B5N4Sb (space group Imm2, orthorhombic) by GFN1-xTB (tight binding) -> unit cell volume (20 atoms) 158.6 Å³
MnCu7Sb4 (space group Amm2, orthorhombic) by DFT (PBE) -> unit cell volume (Z = 2) 403.2 Å³, volume per atom 16.80 Å³
Ni3Sn (space group Fm-3m, cubic) by MACE-MPA-0 (machine-learned potential) -> unit cell volume 208.0 Å³, number of atoms in the cell 16
Sc3GaAlN5 (space group R3m) by r2SCAN meta-GGA -> volume of the conventional unit cell (hexagonal axes) 390.1 Å³, number of atoms in the cell 30
half-Heusler TiNiGe (space group F-43m, cubic) by DFT (PBEsol) -> unit cell volume 174.8 Å³, number of atoms in the cell 12, volume per atom 14.57 Å³
rhombohedral CrCl3 (space group R-3, rhombohedral) by rVV10 -> unit-cell volume (hexagonal axes, 24 atoms) 535.4 Å³, volume per atom 22.31 Å³
Cu2InScO4 (space group C2/m, monoclinic) by PBEsol+U -> conventional cell volume 211.8 Å³, number of formula units Z 2
Tm19S24 (space group C2/m) by r2SCAN meta-GGA -> volume of the unit cell (Z = 2) 1914 Å³
CdNiO2 (space group R-3m) by PET-OMat-S (machine-learned potential) -> volume of the unit cell (hexagonal axes, 12 atoms) 136.6 Å³
LiBaBi (space group P63/mmc) by MS2 -> unit cell volume (6 atoms) 197.6 Å³
Hf5Ga6 (space group Cmmm, orthorhombic) by DFT (PBEsol) -> cell volume V (22 atoms) 397.9 Å³
Hg4BClF3 (space group P1) by r2SCAN+rVV10 -> cell volume (9 atoms) 187.7 Å³
KTlWO4 (space group P-1, triclinic) by r2SCAN+rVV10 -> unit cell volume 255.4 Å³, number of atoms in the cell 14
Cs4Mg2SnSi (space group Amm2) by B1WC -> volume of the conventional unit cell 688.8 Å³, number of formula units Z 2
Pb2CdSnTe4 (space group P2/m, monoclinic) by BEEF-vdW -> conventional cell volume 272.9 Å³, number of atoms in the cell 8
KRbLaYS4 (space group P2/m, monoclinic) by HISS -> volume of the conventional unit cell 226.5 Å³, number of formula units Z 1
V3MnGa2N2 (space group P6_3/mmc, hexagonal) by r2SCAN meta-GGA -> unit-cell volume (32 atoms) 373.4 Å³, volume per atom 11.67 Å³
ordered PtNiSi0.5Ge1.5 (space group Pm, monoclinic) by PET-OMat-S (machine-learned potential) -> cell volume 119.8 Å³, number of atoms in the cell 8
Sn2Pb3Si3 (space group Cmm2, orthorhombic) by PET-MAD-S 1.6 (machine-learned potential) -> unit cell volume (16 atoms) 497.0 Å³
HgZnTe2 (space group R3m, rhombohedral) by SevenNet-l3i5+D3(BJ) (machine-learned potential) -> volume of the conventional unit cell (hexagonal axes) 756.4 Å³, number of formula units Z 6, volume per atom 31.52 Å³
Zn5Hg2SeTe6 (space group Imm2) by Stillinger-Weber (force field) -> volume of the conventional unit cell (Z = 2) 809.6 Å³, volume per atom 28.91 Å³
K2CrNpTe4 (space group P2/m) by r2SCAN+rVV10 -> cell volume V 265.5 Å³, number of atoms in the cell 8
coloradoite (HgTe) by DFT (PBEsol) -> cell volume 278.0 Å³, number of formula units Z 4
Ba2Sr2P2O (space group I4/mmm) by r2SCAN+D4 -> cell volume (Z = 2) 396.1 Å³, volume per atom 28.29 Å³